First-principles data

formula	space group	system	method	remark	result
MoS3	No. 74	-	HSE06	-	D(E) averaged from about 0.2 eV below to about 0.2 eV above E_F 0.532 states/eV per atom
V5Ni	No. 10	biaxial ε_∥ = +1%, (001) plane	r²SCAN	-	D(E) averaged from about 0.2 eV below to about 0.2 eV above E_F 1.198 states/eV per atom
TiAuIn2	No. 123	-	HSE06	-	D(E) averaged from about 0.2 eV below to about 0.2 eV above E_F 0.462 states/eV per atom; Fermi velocity averaged over the Fermi surface 5.237 10⁵ m/s; G_VRH 42.83 GPa; modulus of elasticity (Hill average) 113.5 GPa; C11 153.3 GPa; C12 85.70 GPa
NiMoO3	No. 148	-	PBEsol	-	D(E) averaged from about 0.2 eV below to about 0.2 eV above E_F 0.368 states/eV per atom; near-E_F spin polarization 32.21 %; highest spin moment of any atom 1.089 μ_B
MnPd2PtNi4	No. 123	-	LDA	-	D(E) averaged from about 0.2 eV below to about 0.2 eV above E_F 1.648 states/eV per atom; near-E_F spin polarization -14.64 %; G_VRH 90.28 GPa; modulus of elasticity (Hill average) 238.2 GPa; C11 310.6 GPa; C12 188.0 GPa
Ag3GeS4	No. 121	-	SOGGA	-	D(E) averaged from about 0.2 eV below to about 0.2 eV above E_F 0.668 states/eV per atom
Sc2Se	P63mc	on the lattice of Sc2S	PBEsol	-	D(E) averaged from about 0.2 eV below to about 0.2 eV above E_F 0.858 states/eV per atom
Ti4CoSi	No. 97	-	BLYP	-	D(E) averaged from about 0.2 eV below to about 0.2 eV above E_F 1.385 states/eV per atom
Sc2PtPdGa2	No. 187	-	PBEsol	-	D(E) averaged from about 0.2 eV below to about 0.2 eV above E_F 0.437 states/eV per atom; G_VRH 52.10 GPa; modulus of elasticity (Hill average) 137.5 GPa; C11 260.8 GPa; C12 134.1 GPa; C13 72.14 GPa
NbRu2Al	No. 225	+1.6% strain along the [001] axis, no transverse cell relaxation	rMS-RPBEl	-	D(E) averaged from about 0.2 eV below to about 0.2 eV above E_F 0.050 states/eV per atom; ΔE vs. the undeformed cell 4.527 meV/atom; uniaxial tensile stress (negative in compression) 6.552 GPa
Hf2S2SeTe	No. 156	-	rVV10	-	D(E) averaged from about 0.2 eV below to about 0.2 eV above E_F 0.229 states/eV per atom; G_VRH 21.31 GPa; modulus of elasticity (Hill average) 53.11 GPa; C11 105.5 GPa; C12 22.31 GPa; C13 12.72 GPa
VNi2Si	No. 11	-	r²SCAN	-	D(E) averaged from about 0.2 eV below to about 0.2 eV above E_F 0.623 states/eV per atom
TaPt2S2Se4	No. 156	keeping the TaSn2S2Se4 lattice	r²SCAN+rVV10	-	D(E) averaged from about 0.2 eV below to about 0.2 eV above E_F 0.259 states/eV per atom
MoRuCoSi3	No. 25	-	PBEsol	-	D(E) averaged from about 0.2 eV below to about 0.2 eV above E_F 0.473 states/eV per atom
AgCuBi	No. 139	-	r²SCAN	-	D(E) averaged from about 0.2 eV below to about 0.2 eV above E_F 0.410 states/eV per atom
RuNiCu	No. 107	-	optB88-vdW	-	D(E) averaged from about 0.2 eV below to about 0.2 eV above E_F 1.281 states/eV per atom; Fermi velocity averaged over the Fermi surface 2.753 10⁵ m/s
Zr2Al	No. 140	-	r²SCAN	-	D(E) averaged from about 0.2 eV below to about 0.2 eV above E_F 1.030 states/eV per atom; direction-averaged Drude plasma frequency 3.815 eV; ħω_p,ab 3.457 eV; intraband plasma frequency ω_p (E ∥ c) 4.446 eV; direction-averaged ρλ 12.70 10⁻¹⁶ Ω m²; resistivity–mean free path product in the basal plane 15.10 10⁻¹⁶ Ω m²
Ti3MoPb2	No. 65	-	HSE06	-	D(E) averaged from about 0.2 eV below to about 0.2 eV above E_F 0.634 states/eV per atom; G_VRH 46.59 GPa; modulus of elasticity (Hill average) 125.0 GPa; Poisson's ratio (Voigt–Reuss–Hill average) 0.342; longitudinal acoustic velocity (polycrystalline average) 4.430 km s⁻¹; polycrystalline shear wave velocity 2.170 km s⁻¹
CrB-type VB	-	-	PBEsol	-	D(E) averaged from about 0.2 eV below to about 0.2 eV above E_F 0.298 states/eV per atom; Fermi velocity averaged over the Fermi surface 4.061 10⁵ m/s; G_VRH 246.0 GPa; modulus of elasticity (Hill average) 574.8 GPa; Poisson's ratio (Voigt–Reuss–Hill average) 0.168; longitudinal acoustic velocity (polycrystalline average) 10.33 km s⁻¹
InB2P2Sb	No. 156	-	PBEsol+SOC	-	D(E) averaged from about 0.2 eV below to about 0.2 eV above E_F 0.136 states/eV per atom
V6CuPd	Pm-3	-	r²SCAN	-	D(E) averaged from about 0.2 eV below to about 0.2 eV above E_F 1.352 states/eV per atom
TiS2	No. 186	-	LDA	-	D(E) averaged from about 0.2 eV below to about 0.2 eV above E_F 0.257 states/eV per atom
DyCo2Si2	No. 139	-	HISS	-	D(E) averaged from about 0.2 eV below to about 0.2 eV above E_F 0.202 states/eV per atom; near-E_F spin polarization -1.64 %; highest spin moment of any atom 5.040 μ_B
Pt3Cu5	R-3m	-	LDA	doubtful	D(E) averaged from about 0.2 eV below to about 0.2 eV above E_F 0.473 states/eV per atom
(010)-oriented Mg2Y2Cu surface	No. 72	13.5 Å slab	PBEsol	-	D(E) averaged from about 0.2 eV below to about 0.2 eV above E_F 0.976 states/eV per atom
RbHgCO3F	No. 187	-	LDA	-	D(E) averaged from about 0.2 eV below to about 0.2 eV above E_F 0.330 states/eV per atom
TiPd2	Immm	-	PBEsol	-	D(E) averaged from about 0.2 eV below to about 0.2 eV above E_F 0.557 states/eV per atom; Fermi velocity averaged over the Fermi surface 3.854 10⁵ m/s; direction-averaged Drude plasma frequency 4.343 eV; direction-averaged ρλ 12.56 10⁻¹⁶ Ω m²
NbMoS4	No. 160	at 4.5 GPa	HSE06+D3(BJ)	doubtful: the average over energy may be far from the value at the Fermi level itself, and can even change the other way	D(E) averaged from about 0.2 eV below to about 0.2 eV above E_F 0.307 states/eV per atom
B5N4Sb	No. 44	keeping the B5N4As lattice	HSE06	-	D(E) averaged from about 0.2 eV below to about 0.2 eV above E_F 0.071 states/eV per atom
Ta3ZnN	No. 63	at 2 GPa	HISS	-	D(E) averaged from about 0.2 eV below to about 0.2 eV above E_F 0.245 states/eV per atom
FeCo3Ge	Cmcm	(001) surface, 4.0 Å film	MS-B86bl	-	D(E) averaged from about 0.2 eV below to about 0.2 eV above E_F 0.773 states/eV per atom; highest spin moment of any atom 3.026 μ_B
Nb2VN3	No. 155	-	PBEsol	-	D(E) averaged from about 0.2 eV below to about 0.2 eV above E_F 0.148 states/eV per atom